DFT results

Ge2SbS3 (P2_1/m) by r2SCAN+rVV10 => density of states at the Fermi level with spin-orbit coupling 0.22 per eV per atom
Na3NbS4 (Fdd2) by r2SCAN shifted to the HSE06 gap => index of refraction for a-polarized light (589 nm) 2.34, refractive index for 589 nm light polarised parallel to the b-axis 2.32, refractive index n in the crystallographic c direction at λ = 589 nm 2.36